Calculated properties

We ran r2SCAN on the (111) surface of Co2FeAl (Fm-3m) (ending in Al over Co and, on the other side, ending in Co over Fe) and found that its mean surface energy is 2.98 J/m² and its mean tensile surface stress averaged over directions is 1.7 N/m.
When a (010)-oriented surface of orthorhombic perovskite CrO3Yb (outermost layer O, subsurface Cr and, on the other side, outermost layer YbO, subsurface O) is calculated with r2SCAN, the mean surface energy is 1.75 J/m² and the mean tensile surface stress averaged over directions is 0.8 N/m.
We ran r2SCAN on a (0001)-oriented surface of covellite CuS (No. 194) (outermost layer Cu, subsurface S and, on the other side, outermost layer CuS, subsurface Cu) and found that its mean surface energy is 0.46 J/m² and its mean tensile surface stress averaged over directions is -0.3 N/m.
When a (101)-oriented surface of Fe7Ir (No. 123) (outermost layer half a layer of Fe, subsurface 2 Fe and FeIr) is calculated with r2SCAN, the mean surface energy is 2.67 J/m² and the mean tensile surface stress averaged over directions is 0.5 N/m.